Calculated properties

Ti6InGa (#187) by r²SCAN => imaginary part of the interband dielectric function at 3 eV 15, imaginary part of the interband dielectric function at 5 eV 6.9
YPdCuGa2 (I-4m2) by r²SCAN => imaginary part of the interband dielectric function at 0.5 eV 73, imaginary part of the interband dielectric function at 0.75 eV 45, imaginary part of the interband dielectric function at 1 eV 29, imaginary part of the interband dielectric function at 1.25 eV 20, imaginary part of the interband dielectric function at 1.5 eV 12, imaginary part of the interband dielectric function at 2 eV 4.9
Y3MgAgAu2Ga2 (#38) by r²SCAN => occupation n_4s per Ga atom 1.3, gallium 4s band centre (filled states only, Fermi level at zero) -6.37 eV, occupation n_4p per Ga atom 2.6, gallium 4p band centre (filled states only, Fermi level at zero) -2.46 eV
Li2EuSiTe4 (#121) by r²SCAN => B0 29 GPa
PbFCl-type NdSF, valence-band holes by r2SCAN + spin-orbit coupling => peak relaxation-time-normalized power factor at 300 K 9.7 ×10¹⁰ W/(m K² s), peak relaxation-time-normalized power factor at 600 K 32 ×10¹⁰ W/(m K² s), peak relaxation-time-normalized power factor at 900 K 57 ×10¹⁰ W/(m K² s)
Rb2ZnSnCl6 (P1) by HSE => calculated band-gap energy 4.1 eV
Sc3Ir2Zn (#65) by r²SCAN => hyperbolic window width 0.00 eV, mean interband ε″ (800–2500 nm) 33
α-SrSiO3 by r²SCAN => slope of the VB edge energy vs. temperature at T = 300 K in a fixed cell 0.59 meV/K, VBM ZPR (fixed lattice) 392 meV, electron–phonon renormalisation of the valence band maximum at 300 K with fixed lattice parameters 501 meV
Np3Te4 (I-43d) by r2SCAN+rVV10 => N_6d(EF) of Np in states/(eV·Np atom) 0.48, N_5f(EF) of Np in states/(eV·Np atom) 0.69, N_5s(EF) of Te in states/(eV·Te atom) 0.007, N_5p(EF) of Te in states/(eV·Te atom) 0.059
Mg4MnN4 (#2) by r²SCAN => Mn-site Vzz -8.79 ×10²¹ V/m², EFG asymmetry parameter η at the Mn site 0.62, absolute value of eQV_zz/h at the manganese nucleus 70.2 MHz, frequency of the uppermost Mn NQR line 19.8 MHz
MgCd3SeTe3 (Pmm2), +1% uniaxial strain along [010] by r²SCAN => a-axis lattice constant 4.596 Å, unit-cell parameter b 4.559 Å, c-axis lattice parameter 12.63 Å, calculated density 5.165 g/cm3, mean nearest-neighbour distance 2.757 Å, shortest Cd–X distance (X in the first shell) 2.703 Å
MgLa3Ce3Sn (#115) by HSE => calculated band-gap energy 0.0 eV